r²SCAN+rVV10 run on KEuVSe4 in P2_1/m, No. 11 finished: volume of the unit cell = 394.4 Å³, number of atoms in the cell = 14
DFT-LDA run on Au2InSn in I-4m2 finished: volume of the conventional unit cell = 159.1 Å³, number of formula units Z = 2, volume per atom = 19.89 Å³
DFT-LDA run on InGeAlTe3 in P3m1, No. 156 finished: conventional cell volume (Z = 1) = 158.4 Å³, volume per atom = 26.40 Å³
MACE-MPA-0 (machine-learned potential) run on Pt4Cu3Al in I4/mmm, No. 139 finished: unit cell volume (Z = 2) = 223.2 Å³
r²SCAN run on Pt2B in P6_3/mmc, No. 194 finished: unit cell volume = 76.68 Å³, number of atoms in the cell = 6
r²SCAN run on BaCuSn4 in Cmcm, No. 63 finished: unit-cell volume (Z = 4) = 644.2 Å³
r²SCAN run on Nb3Pd4C3 in I4/mmm, No. 139 finished: cell volume = 260.2 Å³, number of formula units Z = 2
r²SCAN+rVV10 run on Ca2ZnSb2 in I-42d, No. 122 finished: unit cell volume (Z = 4) = 554.2 Å³, volume per atom = 27.71 Å³
GGA-PBEsol run on V2TaCrNb2C6 in C2, No. 5 (remark: not the ground state) finished: unit-cell volume (Z = 2) = 237.4 Å³, volume per atom = 9.893 Å³
r²SCAN run on MnNi3Ga2 in P-3m1 finished: cell volume (6 atoms) = 72.09 Å³
r²SCAN run on Zn4S2SeTe in I-4, No. 82 finished: volume of the conventional unit cell = 358.1 Å³, number of atoms in the cell = 16
BEEF-vdW run on BaMoOsP2 in I-4m2, No. 119 finished: volume of the conventional unit cell = 208.4 Å³, number of formula units Z = 2, volume per atom = 20.84 Å³
DFT-LDA run on Ga3P2As in P3m1, No. 156 finished: unit cell volume (6 atoms) = 123.1 Å³
r²SCAN run on Cu8P in I4/mmm, No. 139 finished: conventional cell volume (18 atoms) = 208.2 Å³
r²SCAN+rVV10 run on Li3La3As4 in I-43d, No. 220 finished: cell volume (Z = 4) = 857.2 Å³
MACE-MPA-0 (machine-learned potential) run on Ga3RuC4 in Immm, No. 71 finished: cell volume V = 175.4 Å³, number of atoms in the cell = 16